Computed values

1. Fe4Co (space group Fmmm), (010) surface, 7.9 Å film: SevenNet-l3i5 (machine-learned potential) surface energy 2.04 J/m2
2. (HI)(I2) (space group P-1), (101) surface: r2SCAN+rVV10 surface energy 0.18 J/m2